Calculated properties

crystal & symmetry & system & functional & remark & result \\
\hline
TlClO3 (thallous chlorate) & R3m, No. 160 & CB electrons & HSE06 with spin–orbit coupling & - & absolute Seebeck coefficient S(T = 300 K) at doping level N = 1e+18 cm⁻³ -580 uV/K; absolute Seebeck coefficient S(T = 300 K) at doping level N = 1e+19 cm⁻³ -383 uV/K; absolute Seebeck coefficient S(T = 300 K) at doping level N = 1e+20 cm⁻³ -197 uV/K; absolute Seebeck coefficient S(T = 300 K) at doping level N = 1e+21 cm⁻³ -78 uV/K \\
AgHgPS4 & Pc, No. 7 & hole-type charge carriers & HSE06 with spin–orbit coupling & - & absolute Seebeck coefficient S(T = 300 K) at doping level N = 1e+18 cm⁻³ 500 uV/K; absolute Seebeck coefficient S(T = 300 K) at doping level N = 1e+19 cm⁻³ 306 uV/K; absolute Seebeck coefficient S(T = 300 K) at doping level N = 1e+20 cm⁻³ 143 uV/K; absolute Seebeck coefficient S(T = 300 K) at doping level N = 1e+21 cm⁻³ 33 uV/K \\
HgZnSe2 & Pmn21 & electrons & HSE06 with spin–orbit coupling & - & absolute Seebeck coefficient S(T = 300 K) at doping level N = 1e+18 cm⁻³ -178 uV/K; absolute Seebeck coefficient S(T = 300 K) at doping level N = 1e+19 cm⁻³ -58 uV/K \\
Sc3IrO6 & R-3, No. 148 & hole-type charge carriers & r2SCAN with spin–orbit coupling & The holes are so heavy that they may hop rather than move in bands, which the calculation assumes & absolute Seebeck coefficient S(T = 300 K) at doping level N = 1e+18 cm⁻³ 801 uV/K; absolute Seebeck coefficient S(T = 300 K) at doping level N = 1e+19 cm⁻³ 603 uV/K; absolute Seebeck coefficient S(T = 300 K) at doping level N = 1e+20 cm⁻³ 404 uV/K; absolute Seebeck coefficient S(T = 300 K) at doping level N = 1e+21 cm⁻³ 204 uV/K \\
TaNiP & Pnma, No. 62 & CB electrons & HSE06 with spin–orbit coupling & - & absolute Seebeck coefficient S(T = 300 K) at doping level N = 1e+18 cm⁻³ 30 uV/K; absolute Seebeck coefficient S(T = 300 K) at doping level N = 1e+19 cm⁻³ 28 uV/K; absolute Seebeck coefficient S(T = 300 K) at doping level N = 1e+20 cm⁻³ 5 uV/K; absolute Seebeck coefficient S(T = 300 K) at doping level N = 1e+21 cm⁻³ -39 uV/K \\
Ag3PO4 (trisilver phosphate) & Pmn2_1, No. 31 & CB electrons & HSE06 with spin–orbit coupling & - & absolute Seebeck coefficient S(T = 300 K) at doping level N = 1e+18 cm⁻³ -386 uV/K; absolute Seebeck coefficient S(T = 300 K) at doping level N = 1e+19 cm⁻³ -197 uV/K; absolute Seebeck coefficient S(T = 300 K) at doping level N = 1e+20 cm⁻³ -60 uV/K \\
LaTaO4 & I41/a & holes & r2SCAN with spin–orbit coupling & - & absolute Seebeck coefficient S(T = 300 K) at doping level N = 1e+18 cm⁻³ 777 uV/K; absolute Seebeck coefficient S(T = 300 K) at doping level N = 1e+19 cm⁻³ 579 uV/K; absolute Seebeck coefficient S(T = 300 K) at doping level N = 1e+20 cm⁻³ 381 uV/K; absolute Seebeck coefficient S(T = 300 K) at doping level N = 1e+21 cm⁻³ 186 uV/K \\
HfSi2O6 & C2/c & holes & HSE06 with spin–orbit coupling & - & absolute Seebeck coefficient S(T = 300 K) at doping level N = 1e+18 cm⁻³ 705 uV/K; absolute Seebeck coefficient S(T = 300 K) at doping level N = 1e+19 cm⁻³ 507 uV/K; absolute Seebeck coefficient S(T = 300 K) at doping level N = 1e+20 cm⁻³ 310 uV/K; absolute Seebeck coefficient S(T = 300 K) at doping level N = 1e+21 cm⁻³ 130 uV/K \\